Calculations on tetragonal Ca2HgMgP4 in I-4m2, #119 with r2SCAN yield a formation energy of -0.62 eV per atom.
Calculations on triclinic C10H12Cl2AgN4O2 in P-1, #2 with rVV10 yield a formation energy of -0.22 eV per atom.
Calculations on tetragonal AsCeORu in P4/nmm, #129 with MACE-MPA-0 (machine-learned potential) yield a formation energy of -1.95 eV per atom.
With PBEsol, we obtain for Cu3ZnAl2 in Imma a formation energy of -0.18 eV per atom.
Calculations on FePt5 in C2/m with MS-PBEl (remark: doubtful: it includes the strain energy of another functional's geometry) yield a formation energy of -0.17 eV per atom.
With PBEsol, we obtain for Na2ScCl5 in P4/mmm a formation energy of -1.88 eV per atom.
With PBEsol, we obtain for tetragonal AuLa3Ni2 in P4/mmm, #123 a formation energy of -0.36 eV per atom.
Calculations on trigonal CaSe3Sn2 in P-3m1, #164 with r2SCAN+rVV10 yield a formation energy of -1.03 eV per atom.
With r2SCAN, we obtain for hexagonal Ga2Mg in P6/mmm, #191 a formation energy of -0.09 eV per atom. Experiment gives Ga2Mg (phase not stated) a formation enthalpy of -0.09575 eV/atom (derived from measured fusion and liquid mixing enthalpies, fusion and mixing calorimetry).
Calculations on rhombohedral GeNb2O6 in R3m, #160 with r2SCAN yield a formation energy of -2.48 eV per atom.
With r2SCAN, we obtain for tetragonal AgCr2O8Sc in I-4m2, #119 a formation energy of -2.00 eV per atom.
With r2SCAN+U+rVV10, we obtain for BaCuCo2Cl8 in P-1 a formation energy of -1.38 eV per atom.
Calculations on tetragonal BiDyTe in P4/nmm, #129 with r2SCAN+rVV10 yield a formation energy of -1.20 eV per atom.
With r2SCAN, we obtain for CaNi2AsP in I4mm a formation energy of -0.82 eV per atom.
With r2SCAN+rVV10, we obtain for monoclinic GaPd2Se in P21/m, #11 (treated as non-magnetic) a formation energy of -0.43 eV per atom.
Calculations on tetragonal As2ORb2Sc2 in I4/mmm, #139 with r2SCAN+rVV10 yield a formation energy of -1.72 eV per atom.